Computed values

At the r2SCAN+rVV10 level, NaAuSiH6 (#1) shows a unit cell volume of 127.4 Å³ and a number of atoms in the cell of 9.
At the DFT-PBEsol level, Li2PtSb (#216) shows a volume of the unit cell (Z = 4) of 247.4 Å³.
According to DFT-r2SCAN, Cu4Hg8AuGa3S16 (#82) has a unit-cell volume (Z = 2) of 1418 Å³.
According to DFT (LDA), CoO (P42/mmc) has a unit-cell volume (4 atoms) of 35.72 Å³.
According to DFT-PBE, Ba3In2O5I2 (#139) has a cell volume of 575.0 Å³ and a number of formula units Z of 2.
At the DFT-r2SCAN level, ScGeO (#129) shows a unit cell volume of 93.78 Å³, a number of atoms in the cell of 6 and a volume per atom of 15.63 Å³.
At the PET-OMat-S (machine-learned potential) level, ZrNb (Pmm2) shows a volume of the conventional unit cell of 163.4 Å³ and a number of atoms in the cell of 8.
At the PET-OMat-S (machine-learned potential) level, UFeGa5 (#139) shows a volume of the unit cell of 487.6 Å³, a number of atoms in the cell of 28 and a volume per atom of 17.41 Å³.
At the DFT-r2SCAN level, Sr2CuSi3 (Fmmm) shows a unit-cell volume of 1085 Å³ and a number of formula units Z of 8.
At the WC level, CsCl-type YZn shows a volume of the conventional unit cell of 43.51 Å³, a number of formula units Z of 1 and a volume per atom of 21.75 Å³.
At the SevenNet-l3i5+D3(BJ) (machine-learned potential) level, Sc2SnSi3O11 (#1) shows a volume of the unit cell of 249.9 Å³ and a number of formula units Z of 1.
At the DFT-r2SCAN level, KHgBe2F8 (#12) shows a conventional cell volume of 344.2 Å³ and a number of atoms in the cell of 24.
According to DFT-r2SCAN, Ca2SbN3 (C2/m) has a unit cell volume (24 atoms) of 321.1 Å³ and a volume per atom of 13.38 Å³.
According to r2SCAN+rVV10, PbCu2SiS4 (#154) has a volume of the unit cell (24 atoms) of 472.6 Å³.
According to DFT-r2SCAN, LiSrP (P4/nmm) has a unit cell volume (6 atoms) of 130.4 Å³.
According to DFT-PBEsol, BaPtGe2 (#166) has a unit cell volume (hexagonal axes) of 275.7 Å³ and a number of atoms in the cell of 12.